Computed values

1. AlAs/In0.4375Al0.5625P on AlAs(001): HSE06 + SOC barrier height for holes going from AlAs to In0.4375Al0.5625P 0.236 eV, calculated energy gap of AlAs 1.99 eV, calculated energy gap of In0.4375Al0.5625P 2.15 eV
2. PbTiO3/NaTa0.5Sb0.5O3 on GdScO3(001): a dielectric-dependent hybrid + SOC barrier height for holes going from PbTiO3 to NaTa0.5Sb0.5O3 1.57 eV, calculated energy gap of PbTiO3 2.42 eV, calculated energy gap of NaTa0.5Sb0.5O3 4.88 eV
3. Ge/Al0.5Ga0.5As heterostructure, (110) orientation, at the in-plane lattice constant of Ge: HSE06 + SOC barrier height for holes going from Ge to Al0.5Ga0.5As 0.913 eV, calculated energy gap of Ge 0.716 eV, calculated energy gap of Al0.5Ga0.5As 1.941 eV
4. Sr0.5Pb0.5SnO3/SrHfO3 on LaAl0.5Y0.5O3(001): a dielectric-dependent hybrid + SOC barrier height for holes going from Sr0.5Pb0.5SnO3 to SrHfO3 0.923 eV, calculated energy gap of Sr0.5Pb0.5SnO3 3.347 eV, calculated energy gap of SrHfO3 6.319 eV
5. Hg0.5Cd0.5S0.625Se0.3125Te0.0625/InAs0.25P0.75 heterostructure, (110) orientation, at the in-plane lattice constant of InP: HSE06 + SOC barrier height for holes going from Hg0.5Cd0.5S0.625Se0.3125Te0.0625 to InAs0.25P0.75 -0.265 eV, calculated energy gap of Hg0.5Cd0.5S0.625Se0.3125Te0.0625 0.757 eV, calculated energy gap of InAs0.25P0.75 1.11 eV
6. InP/AlP0.5Sb0.5 heterostructure, (001) orientation, at the in-plane lattice constant of InP: HSE06 + SOC barrier height for holes going from InP to AlP0.5Sb0.5 -0.341 eV, calculated energy gap of InP 1.38 eV, calculated energy gap of AlP0.5Sb0.5 1.39 eV
7. In0.0625Ga0.9375N/AlN heterostructure, (0001) orientation, at the in-plane lattice constant of GaN: HSE06 + SOC (remark: this method failed a lab check: barrier for holes) barrier height for holes going from In0.0625Ga0.9375N to AlN 0.574 eV
8. In0.5Ga0.5P0.875Sb0.125/Zn0.125Cd0.875S0.25Se0.75 on Zn0.25Mg0.75Se(110): HSE06 + SOC barrier height for holes going from In0.5Ga0.5P0.875Sb0.125 to Zn0.125Cd0.875S0.25Se0.75 0.751 eV, calculated energy gap of In0.5Ga0.5P0.875Sb0.125 1.010 eV, calculated energy gap of Zn0.125Cd0.875S0.25Se0.75 1.557 eV